Calculated properties

Formula; Space group; System; Method; Remark; Result
ScSnSe3; #36; hole transport; r2SCAN + spin-orbit coupling; The undoped crystal's own electrons and holes change the coefficient by 10 μV/K or more up to 10²¹ per cm³ at 300 K, up to 10²¹ at 600 K and up to 10²¹ at 900 K, and the second set's often at heavier doping and lower temperature too. Those values, of which some even have their sign reversed, hang on the overlap, and on giving electrons and holes the same relaxation time. r2SCAN can close a real gap. HSE06 gives these bands no gap; "S at carrier concentration 1e+18 cm⁻³ and T = 300 K 2 μV K⁻¹; S at carrier concentration 1e+19 cm⁻³ and T = 300 K 2 μV K⁻¹; S at carrier concentration 1e+20 cm⁻³ and T = 300 K 1 μV K⁻¹; S at carrier concentration 1e+21 cm⁻³ and T = 300 K -1 μV K⁻¹"
YMgGa; #189; conduction electrons; HSE06 + spin-orbit coupling; -; "S at carrier concentration 1e+18 cm⁻³ and T = 300 K -11 μV K⁻¹; S at carrier concentration 1e+19 cm⁻³ and T = 300 K -11 μV K⁻¹; S at carrier concentration 1e+20 cm⁻³ and T = 300 K -12 μV K⁻¹; S at carrier concentration 1e+21 cm⁻³ and T = 300 K -21 μV K⁻¹"
ordered Ba0.5Sr0.5F2; #141; hole transport; r2SCAN + spin-orbit coupling; The holes are so heavy that they may hop rather than move in bands, which the calculation assumes; "S at carrier concentration 1e+18 cm⁻³ and T = 300 K 824 μV K⁻¹; S at carrier concentration 1e+19 cm⁻³ and T = 300 K 626 μV K⁻¹; S at carrier concentration 1e+20 cm⁻³ and T = 300 K 428 μV K⁻¹; S at carrier concentration 1e+21 cm⁻³ and T = 300 K 230 μV K⁻¹"
Sb4SiTe7; #164; conduction electrons; r2SCAN + spin-orbit coupling; The undoped crystal's own electrons and holes change the coefficient by 10 μV/K or more up to 10¹⁹ per cm³ at 300 K, up to 10¹⁹ at 600 K and up to 10²⁰ at 900 K, and the second set's often at heavier doping and lower temperature too. Those values, of which some even have their sign reversed, hang on the gap, and on giving electrons and holes the same relaxation time. r2SCAN usually makes a gap too narrow. HSE06 gives these bands a gap of 0.08 eV; "S at carrier concentration 1e+19 cm⁻³ and T = 300 K -133 μV K⁻¹; S at carrier concentration 1e+20 cm⁻³ and T = 300 K -61 μV K⁻¹"
Li2Ta4O11; #167; hole transport; HSE06 + spin-orbit coupling; -; "S at carrier concentration 1e+18 cm⁻³ and T = 300 K 570 μV K⁻¹; S at carrier concentration 1e+19 cm⁻³ and T = 300 K 374 μV K⁻¹; S at carrier concentration 1e+20 cm⁻³ and T = 300 K 201 μV K⁻¹; S at carrier concentration 1e+21 cm⁻³ and T = 300 K 94 μV K⁻¹"
La2ZnTi2O8; #115; hole transport; HSE06 + spin-orbit coupling; -; "S at carrier concentration 1e+18 cm⁻³ and T = 300 K 678 μV K⁻¹; S at carrier concentration 1e+19 cm⁻³ and T = 300 K 480 μV K⁻¹; S at carrier concentration 1e+20 cm⁻³ and T = 300 K 284 μV K⁻¹; S at carrier concentration 1e+21 cm⁻³ and T = 300 K 123 μV K⁻¹"
TaNiB2; #62; conduction electrons; r2SCAN + spin-orbit coupling; The undoped crystal's own electrons and holes change the coefficient by 10 μV/K or more up to 10²¹ per cm³ at 300 K, up to 10²¹ at 600 K and up to 10²¹ at 900 K, and the second set's often at heavier doping and lower temperature too. Those values, of which some even have their sign reversed, hang on the overlap, and on giving electrons and holes the same relaxation time. r2SCAN can close a real gap. HSE06 gives these bands no gap; "S at carrier concentration 1e+18 cm⁻³ and T = 300 K 1 μV K⁻¹; S at carrier concentration 1e+19 cm⁻³ and T = 300 K 1 μV K⁻¹; S at carrier concentration 1e+20 cm⁻³ and T = 300 K 1 μV K⁻¹; S at carrier concentration 1e+21 cm⁻³ and T = 300 K -1 μV K⁻¹"
Ca2GaGeP; P21/m; electrons; r2SCAN + spin-orbit coupling; The undoped crystal's own electrons and holes change the coefficient by 10 μV/K or more up to 10¹⁹ per cm³ at 300 K, up to 10²⁰ at 600 K and up to 10²⁰ at 900 K, and the second set's often at heavier doping and lower temperature too. Those values, of which some even have their sign reversed, hang on the gap, and on giving electrons and holes the same relaxation time. r2SCAN usually makes a gap too narrow. HSE06 gives these bands a gap of 0.34 eV; "S at carrier concentration 1e+19 cm⁻³ and T = 300 K -218 μV K⁻¹; S at carrier concentration 1e+20 cm⁻³ and T = 300 K -173 μV K⁻¹; S at carrier concentration 1e+21 cm⁻³ and T = 300 K -50 μV K⁻¹"
BaY2Si2O7F2; P-1; electrons; HSE06 + spin-orbit coupling; -; "S at carrier concentration 1e+18 cm⁻³ and T = 300 K -435 μV K⁻¹; S at carrier concentration 1e+19 cm⁻³ and T = 300 K -242 μV K⁻¹; S at carrier concentration 1e+20 cm⁻³ and T = 300 K -90 μV K⁻¹; S at carrier concentration 1e+21 cm⁻³ and T = 300 K -35 μV K⁻¹"
γ-Zn3(PO4)2; -; hole transport; HSE06 + spin-orbit coupling; -; "S at carrier concentration 1e+18 cm⁻³ and T = 300 K 633 μV K⁻¹; S at carrier concentration 1e+19 cm⁻³ and T = 300 K 435 μV K⁻¹; S at carrier concentration 1e+20 cm⁻³ and T = 300 K 244 μV K⁻¹; S at carrier concentration 1e+21 cm⁻³ and T = 300 K 93 μV K⁻¹"
Ba4InNbO8; #65; conduction electrons; HSE06 + spin-orbit coupling; -; "S at carrier concentration 1e+18 cm⁻³ and T = 300 K -526 μV K⁻¹; S at carrier concentration 1e+19 cm⁻³ and T = 300 K -330 μV K⁻¹; S at carrier concentration 1e+20 cm⁻³ and T = 300 K -151 μV K⁻¹; S at carrier concentration 1e+21 cm⁻³ and T = 300 K -65 μV K⁻¹"
tetradymite-type Sb2Te2Se; -; conduction electrons; HSE06 + spin-orbit coupling; -; "S at carrier concentration 1e+18 cm⁻³ and T = 300 K -148 μV K⁻¹; S at carrier concentration 1e+19 cm⁻³ and T = 300 K -84 μV K⁻¹; S at carrier concentration 1e+20 cm⁻³ and T = 300 K -47 μV K⁻¹"
antiperovskite Sc3TlC; -; hole transport; HSE06 + spin-orbit coupling; -; "S at carrier concentration 1e+18 cm⁻³ and T = 300 K -42 μV K⁻¹; S at carrier concentration 1e+19 cm⁻³ and T = 300 K -35 μV K⁻¹; S at carrier concentration 1e+20 cm⁻³ and T = 300 K 54 μV K⁻¹; S at carrier concentration 1e+21 cm⁻³ and T = 300 K 40 μV K⁻¹"
SrAg2SnSe2S2; #5; conduction electrons; r2SCAN + spin-orbit coupling; The undoped crystal's own electrons and holes change the coefficient by 10 μV/K or more up to 10¹⁸ per cm³ at 600 K and up to 10¹⁹ at 900 K, and the second set's often at heavier doping and lower temperature too. Those values hang on the gap, and on giving electrons and holes the same relaxation time. r2SCAN usually makes a gap too narrow. HSE06 gives these bands a gap of 0.83 eV; "S at carrier concentration 1e+18 cm⁻³ and T = 300 K -338 μV K⁻¹; S at carrier concentration 1e+19 cm⁻³ and T = 300 K -156 μV K⁻¹; S at carrier concentration 1e+20 cm⁻³ and T = 300 K -43 μV K⁻¹"